With r2SCAN+rVV10, we obtain for Mg2Al2Te2Se3 (P-3m1) an E<sub>vac</sub> − E<sub>CBM</sub> (monolayer) of 2.92 eV, a layer thickness d (between outermost atomic centres) of 12.94 angstrom, a single-layer strain on separation from the parent crystal of 0.0 %, an interlayer spacing in the crystal of 16.57 angstrom and a shortest interlayer contact of 4.31 angstrom.